{"formula": "monoclinic CsIn₂PuCl₆", "sg": "C2, No. 5", "xc": "r2SCAN+U", "electrons per atom (filled shells, Cs 5p)": 6.0, "band centre from the valence band top (filled shells, Cs 5p) [eV]": -7.66, "electrons per atom (filled shells, In 5s)": 1.9, "band centre from the valence band top (filled shells, In 5s) [eV]": -2.19, "electrons per atom (filled shells, In 5p)": 0.7, "electrons per atom (filled shells, Pu 6d)": 1.8}
{"formula": "hexagonal Y₃Mg₃IrCu₂", "sg": "P6̄2m, No. 189", "xc": "r2SCAN", "electrons per atom (filled shells, Y 4d)": 2.3, "band centre from the Fermi level (filled shells, Y 4d) [eV]": -1.93, "electrons per atom (filled shells, Ir 5d)": 8.5, "band centre from the Fermi level (filled shells, Ir 5d) [eV]": -2.45, "electrons per atom (filled shells, Cu 3d)": 9.7, "band centre from the Fermi level (filled shells, Cu 3d) [eV]": -3.23}
{"formula": "rhombohedral Mn₄TiS₈", "sg": "R3̄m, No. 166", "xc": "r2SCAN", "electrons per atom (filled shells, Mn 3d)": 5.2, "band centre from the Fermi level (filled shells, Mn 3d) [eV]": -3.76, "electrons per atom (filled shells, Ti 3d)": 2.6, "band centre from the Fermi level (filled shells, Ti 3d) [eV]": -3.40, "electrons per atom (filled shells, S 3p)": 4.7, "band centre from the Fermi level (filled shells, S 3p) [eV]": -3.69}
{"formula": "tetragonal Y₂Ni₃IrAs₄", "sg": "P4̄m2, No. 115", "xc": "r2SCAN", "electrons per atom (filled shells, Y 4d)": 2.2, "band centre from the Fermi level (filled shells, Y 4d) [eV]": -3.33, "electrons per atom (filled shells, Ni 3d)": 8.9, "band centre from the Fermi level (filled shells, Ni 3d) [eV]": -2.50, "electrons per atom (filled shells, Ir 5d)": 8.0, "band centre from the Fermi level (filled shells, Ir 5d) [eV]": -3.32}
{"formula": "tetragonal TiCoPdSn", "sg": "I4̄m2, No. 119", "xc": "r2SCAN", "electrons per atom (filled shells, Ti 3d)": 2.9, "band centre from the Fermi level (filled shells, Ti 3d) [eV]": -2.20, "electrons per atom (filled shells, Co 3d)": 7.9, "band centre from the Fermi level (filled shells, Co 3d) [eV]": -2.25, "electrons per atom (filled shells, Pd 4d)": 9.3, "band centre from the Fermi level (filled shells, Pd 4d) [eV]": -4.12}
{"formula": "K2PtTe2", "sg": "Immm", "xc": "r2SCAN+rVV10", "electrons per atom (filled shells, Te 5p)": 4.7, "band centre from the valence band top (filled shells, Te 5p) [eV]": -2.27}
{"formula": "hexagonal Ba₃(BO₃)(PO₄)", "sg": "P6₃mc, No. 186", "xc": "r2SCAN", "electrons per atom (filled shells, O 2p)": 5.2, "band centre from the valence band top (filled shells, O 2p) [eV]": -2.63}
{"formula": "AgZnF6", "sg": "R-3", "xc": "r2SCAN", "electrons per atom (filled shells, Ag 4d)": 8.6, "band centre from the valence band top (filled shells, Ag 4d) [eV]": -4.76, "electrons per atom (filled shells, Zn 3d)": 9.8, "band centre from the valence band top (filled shells, Zn 3d) [eV]": -3.98, "electrons per atom (filled shells, F 2p)": 5.6, "band centre from the valence band top (filled shells, F 2p) [eV]": -2.88}
{"formula": "monoclinic Zr₅Mn", "sg": "C2/m, No. 12", "xc": "r2SCAN", "electrons per atom (filled shells, Zr 4d)": 3.2, "band centre from the Fermi level (filled shells, Zr 4d) [eV]": -1.41, "electrons per atom (filled shells, Mn 3d)": 5.6, "band centre from the Fermi level (filled shells, Mn 3d) [eV]": -2.76}
{"formula": "orthorhombic CoNi₂Rh", "sg": "Ama2, No. 40", "xc": "r2SCAN", "electrons per atom (filled shells, Co 3d)": 7.7, "band centre from the Fermi level (filled shells, Co 3d) [eV]": -2.98, "electrons per atom (filled shells, Ni 3d)": 8.8, "band centre from the Fermi level (filled shells, Ni 3d) [eV]": -2.40, "electrons per atom (filled shells, Rh 4d)": 8.4, "band centre from the Fermi level (filled shells, Rh 4d) [eV]": -3.28}
{"formula": "rhombohedral Ba₂Au₁₅Sn₂", "sg": "R3̄m, No. 166", "xc": "r2SCAN", "electrons per atom (filled shells, Ba 5p)": 6.0, "band centre from the Fermi level (filled shells, Ba 5p) [eV]": -13.69, "electrons per atom (filled shells, Au 5d)": 9.8, "band centre from the Fermi level (filled shells, Au 5d) [eV]": -4.43, "electrons per atom (filled shells, Sn 5s)": 1.7, "band centre from the Fermi level (filled shells, Sn 5s) [eV]": -7.08}
{"formula": "Mn5(HAsO4)2(AsO4)2·10H2O", "sg": "P-1", "xc": "r2SCAN+U", "electrons per atom (filled shells, As 4p)": 1.2, "band centre from the valence band top (filled shells, As 4p) [eV]": -6.15, "electrons per atom (filled shells, O 2p)": 5.1, "band centre from the valence band top (filled shells, O 2p) [eV]": -4.52}